{"formula": "KGa3(110) covered by BaMg2P2(0001)", "xc": "r²SCAN+rVV10 with HSE06 band edges", "VBO (BaMg2P2 relative to KGa3) [eV]": -0.998, "CBO (BaMg2P2 relative to KGa3) [eV]": 0.239}
{"formula": "SrZn2P2(10-11) covered by BaMg2Bi2(10-11)", "xc": "r²SCAN+rVV10 with HSE06 band edges", "VBO (BaMg2Bi2 relative to SrZn2P2) [eV]": 0.517, "CBO (BaMg2Bi2 relative to SrZn2P2) [eV]": -0.358}